Calculated properties

DFT (r2SCAN) gives Ca3LaRhO6 (space group R-3c) an O NQCC (absolute value) of 5.24 MHz and a highest-frequency O NQR line of 1.54 MHz. DFT (r2SCAN) gives Cu2InAlSe4 (space group I-42m) an In NQCC (absolute value) of 58.9 MHz, a highest-frequency In NQR line of 9.81 MHz, a V_zz(Al) of -0.26 ×10²¹ V/m², a η_Q(Al) of 0.00, an Al NQCC (absolute value) of 0.933 MHz and a highest-frequency Al NQR line of 0.280 MHz. r2SCAN+U+rVV10 predicts that CsCoCl3 (cesium cobalt trichloride) (space group P63/mmc) has a Co NQCC (absolute value) of 86.5 MHz, a highest-frequency Co NQR line of 18.5 MHz, a V_zz(Cl) of -8.05 ×10²¹ V/m², a η_Q(Cl) of 0.40, a Cl NQCC (absolute value) of 15.9 MHz and a highest-frequency Cl NQR line of 8.16 MHz. r2SCAN+rVV10 predicts that Ba2ZnCoO2Te2 (space group P3m1) has a Co NQCC (absolute value) of 38.1 MHz and a highest-frequency Co NQR line of 8.12 MHz. r2SCAN+U predicts that MgCoTeO6 (space group P312) has a Co NQCC (absolute value) of 139 MHz, a highest-frequency Co NQR line of 29.7 MHz, a V_zz(Te) of 5.18 ×10²¹ V/m², a η_Q(Te) of 0.00, a V_zz(O) of -12.4 ×10²¹ V/m² and a η_Q(O) of 0.48. DFT (r2SCAN) gives La2MgRhO6 (space group P21/c) a Mg NQCC (absolute value) of 2.09 MHz, a highest-frequency Mg NQR line of 0.569 MHz, a V_zz(Rh) of -16.8 ×10²¹ V/m² and a η_Q(Rh) of 0.10. DFT (r2SCAN) gives Pd6Cu2Ge (space group C2/m) a Ge NQCC (absolute value) of 34.6 MHz and a highest-frequency Ge NQR line of 5.49 MHz. DFT (r2SCAN) predicts that KMoO2F3 (space group Imma) has a Mo NQCC (absolute value) of 3.64 MHz, a highest-frequency Mo NQR line of 1.04 MHz, a V_zz(O) of 6.01 ×10²¹ V/m², a η_Q(O) of 0.09, an O NQCC (absolute value) of 3.72 MHz and a highest-frequency O NQR line of 1.11 MHz. DFT (r2SCAN) predicts that CsLiRuF6 (space group P312) has a Li NQCC (absolute value) of 0.010 MHz, a highest-frequency Li NQR line of 0.005 MHz, a V_zz(Ru) of -25.3 ×10²¹ V/m², a η_Q(Ru) of 0.00, a Ru NQCC (absolute value) of 282 MHz and a highest-frequency Ru NQR line of 84.5 MHz. r2SCAN+rVV10 gives Rb3K3MgI8 (space group R-3m) a K NQCC (absolute value) of 1.26 MHz, a highest-frequency K NQR line of 0.695 MHz, a V_zz(Mg) of -0.033 ×10²¹ V/m², a η_Q(Mg) of 0.00, a Mg NQCC (absolute value) of 0.158 MHz and a highest-frequency Mg NQR line of 0.047 MHz. DFT (r2SCAN) gives Ba8InGa2 (space group Imm2) a Ga NQCC (absolute value) of 13.5 MHz and a highest-frequency Ga NQR line of 7.15 MHz. DFT (r2SCAN) predicts that SrCrRuP2 (space group I-4m2) has a Cr NQCC (absolute value) of 12.2 MHz, a highest-frequency Cr NQR line of 6.09 MHz, a V_zz(Ru) of 3.88 ×10²¹ V/m², a η_Q(Ru) of 0.00, a Ru NQCC (absolute value) of 43.2 MHz and a highest-frequency Ru NQR line of 12.9 MHz. DFT (r2SCAN) gives Ca2GaGe (space group P21/m) a Ge NQCC (absolute value) of 8.60 MHz and a highest-frequency Ge NQR line of 1.43 MHz. r2SCAN+U gives SrNiRu2O8 (space group C2/m) a Ni NQCC (absolute value) of 9.49 MHz, a highest-frequency Ni NQR line of 4.75 MHz, a V_zz(Ru) of 4.77 ×10²¹ V/m², a η_Q(Ru) of 0.20, a Ru NQCC (absolute value) of 53.1 MHz and a highest-frequency Ru NQR line of 15.8 MHz. DFT (r2SCAN) predicts that CuInZrSe3 (space group P21/m) has an In NQCC (absolute value) of 48.6 MHz, a highest-frequency In NQR line of 8.04 MHz, a V_zz(Zr) of -2.58 ×10²¹ V/m², a η_Q(Zr) of 0.39, a Zr NQCC (absolute value) of 11.0 MHz and a highest-frequency Zr NQR line of 3.20 MHz. DFT (r2SCAN) gives CaPd5Ga2 (space group Immm) a Ga NQCC (absolute value) of 20.0 MHz and a highest-frequency Ga NQR line of 11.2 MHz. DFT (r2SCAN) gives Sr2HfZrAs4 (space group P2/m) a Zr NQCC (absolute value) of 7.60 MHz and a highest-frequency Zr NQR line of 2.27 MHz. DFT (r2SCAN) predicts that CaPd4CuSn2 (space group R-3m) has a Cu NQCC (absolute value) of 7.37 MHz, a highest-frequency Cu NQR line of 3.68 MHz, a V_zz(Sn) of 9.99 ×10²¹ V/m² and a η_Q(Sn) of 0.00. DFT (r2SCAN) predicts that Sc2Cu2In (space group P4/mbm) has a Cu NQCC (absolute value) of 19.9 MHz, a highest-frequency Cu NQR line of 10.6 MHz, a V_zz(In) of 11.4 ×10²¹ V/m², a η_Q(In) of 0.00, an In NQCC (absolute value) of 212 MHz and a highest-frequency In NQR line of 35.3 MHz. DFT (r2SCAN) gives K3NaZn2Ge2 (space group Pm) a Zn NQCC (absolute value) of 40.9 MHz and a highest-frequency Zn NQR line of 12.2 MHz. DFT (r2SCAN) predicts that GdRu2Al10 (space group Cmcm) has a Ru NQCC (absolute value) of 22.8 MHz and a highest-frequency Ru NQR line of 6.72 MHz. DFT (r2SCAN) predicts that Ba4Cu3O6Se (space group Im-3m) has a Cu NQCC (absolute value) of 3.56 MHz, a highest-frequency Cu NQR line of 1.78 MHz, a V_zz(O) of 13.8 ×10²¹ V/m², a η_Q(O) of 0.00, an O NQCC (absolute value) of 8.57 MHz and a highest-frequency O NQR line of 2.57 MHz. r2SCAN+rVV10 predicts that C16H20Cl2FeMnN6O2 (space group P-1) has a Cl NQCC (absolute value) of 9.80 MHz and a highest-frequency Cl NQR line of 5.04 MHz. DFT (r2SCAN) gives RbNi2S3 (space group R-3m) a S NQCC (absolute value) of 6.57 MHz and a highest-frequency S NQR line of 3.48 MHz.